* Ti3MoAl2 (space group P-3m1): r2SCAN cell volume (Z = 1) 95.72 Å³
* NbAu5 (space group Cmmm): r2SCAN+rVV10 cell volume 208.5 Å³, number of formula units Z 2
* B2 cesium iodide: r2SCANh cell volume (Z = 1) 98.46 Å³
* magnesium beryllium telluride (MgBeTe2) (space group I-42d, #122): r2SCAN cell volume 444.0 Å³, number of atoms in the cell 16
* strontium dichromate (space group P4_2/nmc, #137): r2SCAN cell volume (80 atoms) 1194 Å³
* scandium tungsten molybdenum oxide (Sc7WMo12O48) (space group P1, #1): r2SCAN cell volume (Z = 1) 1231 Å³, volume per atom 18.11 Å³
* PtTi2Te4 (space group P21/m): r2SCAN+rVV10 cell volume (28 atoms) 730.8 Å³
* Sn2W2S4Te3Se (space group P3m1, #156): rVV10 cell volume 298.6 Å³, number of atoms in the cell 12
* IrPd2Ga8 intermetallic (space group C2/m, #12): r2SCAN cell volume (Z = 2) 360.8 Å³
* europium(II) metaborate (space group P2_1/c, #14): r2SCAN cell volume (Z = 4) 281.7 Å³
* ScInGa2O6 (space group Imm2): MACE-MPA-0 (machine-learned potential) cell volume (Z = 4) 467.7 Å³
* MnRe2O8 (space group Cm): r2SCAN+U cell volume 495.9 Å³, number of formula units Z 2, volume per atom 22.54 Å³
* Ti3Zn2Ga intermetallic (space group Cmmm, #65): r2SCAN cell volume (12 atoms) 185.5 Å³
* tantalum titanium silicide (Ta3TiSi4) (space group Pm-3m, #221): PET-OMat-S (machine-learned potential) cell volume 135.8 Å³, number of atoms in the cell 8
* silver mercury indium telluride (AgHg2InTe4) (space group I-42m, #121): r2SCAN+rVV10 cell volume 1090 Å³, number of atoms in the cell 32
* SrAu2Be2 intermetallic (space group I4/mmm, #139): r2SCAN cell volume 184.7 Å³, number of formula units Z 2, volume per atom 18.47 Å³
* yttrium scandium nitride (Y2Sc3N5) (space group I4/mmm, #139): MACE-MPA-0 (machine-learned potential) cell volume (Z = 2) 259.1 Å³
* MgCdZnS3 (space group P3m1): PBE+D3 cell volume (Z = 1) 134.1 Å³
* rubidium potassium copper antimonide (Rb3KCu2Sb2) (space group Pm, #6): HSE06 cell volume 285.8 Å³, number of atoms in the cell 8, volume per atom 35.73 Å³
* Zr2NbRh intermetallic (space group P4/mmm, #123): r2SCAN+SOC cell volume (Z = 1) 75.61 Å³
* Sr3CaCl4F4 (space group P4mm, #99): r2SCAN cell volume 229.4 Å³, number of formula units Z 1
* 1T-tantalum ditelluride (space group P-3m1, #164): r2SCAN+D3(BJ) cell volume 81.51 Å³, number of formula units Z 1
* Li3Zn2Be2Al3S10 (space group Pna21): r2SCAN cell volume 1478 Å³, number of formula units Z 4
* cubic lanthanum dihydride: r2SCAN cell volume (Z = 4) 181.8 Å³